Task: estimate the r²SCAN+rVV10 result for C<sub>10</sub>H<sub>10</sub>BCl<sub>3</sub>CuF<sub>4</sub>N<sub>2</sub>S<sub>2</sub> (P-1).
Answer: 3p-projected electron count per Cl site in the occupied bands 5.6, occupied Cl 3p band center relative to the valence band maximum -2.01 eV, 2p-projected electron count per F site in the occupied bands 5.6 and occupied F 2p band center relative to the valence band maximum -4.73 eV

Q: What does r²SCAN give for TaRu2Au (P4/mmm)?
A: The 5d-projected electron count per Ta site in the occupied bands is 3.8, the occupied Ta 5d band centre relative to E<sub>F</sub> is -3.24 eV, the 4d-projected electron count per Ru site in the occupied bands is 7.3, the occupied Ru 4d band centre relative to E<sub>F</sub> is -2.59 eV, the 5d-projected electron count per Au site in the occupied bands is 9.4 and the occupied Au 5d band centre relative to E<sub>F</sub> is -5.94 eV.

Task: estimate the r²SCAN result for O<sub>3</sub>Y<sub>2</sub> (R-3c).
Answer: 4d-projected electron count per Y site in the occupied bands 1.2, occupied Y 4d band center relative to the valence band maximum -1.81 eV, 2p-projected electron count per O site in the occupied bands 4.9 and occupied O 2p band center relative to the valence band maximum -1.22 eV

Q: What does r²SCAN+rVV10 give for BaCa<sub>2</sub>Ir (Cmcm)?
A: The 5p-projected electron count per Ba site in the occupied bands is 6.0, the occupied Ba 5p band centre relative to E<sub>F</sub> is -13.83 eV, the 5d-projected electron count per Ir site in the occupied bands is 8.9 and the occupied Ir 5d band centre relative to E<sub>F</sub> is -1.89 eV.

Task: estimate the r²SCAN+rVV10 result for LaSe<sub>4</sub>SiTl (P2<sub>1</sub>).
Answer: 3p-projected electron count per Si site in the occupied bands 2.3, 4p-projected electron count per Se site in the occupied bands 4.5 and occupied Se 4p band center relative to the valence band maximum -1.82 eV

Q: What does r²SCAN+rVV10 give for Cl<sub>4</sub>GeTl<sub>2</sub> (I4/mmm)?
A: The 3p-projected electron count per Cl site in the occupied bands is 5.4 and the occupied Cl 3p band center relative to the valence band maximum is -3.82 eV.

Q: What does r²SCAN give for LuVO4 (P4/nbm)?
A: The 5d-projected electron count per Lu site in the occupied bands is 1.1, the occupied Lu 5d band center relative to the valence band maximum is -3.44 eV, the 4f-projected electron count per Lu site in the occupied bands is 14, the occupied Lu 4f band center relative to the valence band maximum is -2.17 eV, the 3d-projected electron count per V site in the occupied bands is 2.9 and the occupied V 3d band center relative to the valence band maximum is -3.72 eV.

Task: estimate the r²SCAN result for WCrPt6 (P4/mmm).
Answer: 5d-projected electron count per W site in the occupied bands 4.7, occupied W 5d band centre relative to E<sub>F</sub> -4.13 eV, 3d-projected electron count per Cr site in the occupied bands 4.9, occupied Cr 3d band centre relative to E<sub>F</sub> -1.79 eV, 5d-projected electron count per Pt site in the occupied bands 8.9 and occupied Pt 5d band centre relative to E<sub>F</sub> -3.97 eV

Q: What does r²SCAN give for FMoNb<sub>15</sub>O<sub>40</sub> (C2)?
A: The 2p-projected electron count per F site in the occupied bands is 5.5 and the occupied F 2p band center relative to the valence band maximum is -6.46 eV.

Q: What does r²SCAN give for K2GeCl4F2 (C2/m)?
A: The 3p-projected electron count per Cl site in the occupied bands is 5.5, the occupied Cl 3p band center relative to the valence band maximum is -1.42 eV, the 2p-projected electron count per F site in the occupied bands is 5.6 and the occupied F 2p band center relative to the valence band maximum is -3.29 eV.

Task: estimate the r²SCAN+rVV10 result for BrS<sub>3</sub>Tl (P-1).
Answer: 6s-projected electron count per Tl site in the occupied bands 1.9, occupied Tl 6s band center relative to the valence band maximum -3.56 eV, 6p-projected electron count per Tl site in the occupied bands 0.9, 3p-projected electron count per S site in the occupied bands 4.0, 4p-projected electron count per Br site in the occupied bands 5.4 and occupied Br 4p band center relative to the valence band maximum -1.66 eV

Task: estimate the r²SCAN result for Ba2Pd5Ga3 (Ibam).
Answer: 4p-projected electron count per Ga site in the occupied bands 2.1 and occupied Ga 4p band centre relative to E<sub>F</sub> -2.78 eV